Simulation summary

[r2SCAN] Fe₂TeSeS₂ (Pm, monoclinic): unit-cell volume = 98.43 Å³, number of formula units Z = 1, volume per atom = 16.41 Å³
[OFR2] PbMgSSe (R3m, rhombohedral): volume of the conventional unit cell (hexagonal axes, Z = 3) = 273.5 Å³, volume per atom = 22.79 Å³
[r2SCAN+SOC] C54 RuAl₂: volume of the conventional unit cell = 329.9 Å³, number of atoms in the cell = 24, volume per atom = 13.74 Å³
[r2SCAN] SrPt₃Si₂ (P6/mmm, hexagonal): volume of the conventional unit cell (Z = 1) = 105.7 Å³
[HSE06] Ta₃Ni (Pm3̄n, cubic): unit cell volume = 130.1 Å³, number of atoms in the cell = 8, volume per atom = 16.26 Å³
[r2SCAN] K₈Tl₃Ta₂O₆F₉ (I4mm, tetragonal): cell volume = 1015 Å³, number of atoms in the cell = 56
[rVV10] Pb₂In₂S₃Po₂ (P3̄m1, trigonal): unit-cell volume = 263.8 Å³, number of formula units Z = 1
[PBE] KNa₅Au₂O₂ (I4/mmm, tetragonal): unit cell volume (20 atoms) = 423.5 Å³, volume per atom = 21.17 Å³
[HSE06] CaCd2Zn2S5 (R3m): unit cell volume (hexagonal axes) = 726.0 Å³, number of atoms in the cell = 30
[r2SCAN] MoInZn₂ (P4/mmm, tetragonal): unit cell volume (Z = 1) = 68.77 Å³
[LDA] B2 MgAu: volume of the conventional unit cell = 33.18 Å³, number of formula units Z = 1
[AM05] Ir₇Rh₂ (P3̄1m, trigonal): volume of the conventional unit cell = 124.7 Å³, number of formula units Z = 1, volume per atom = 13.86 Å³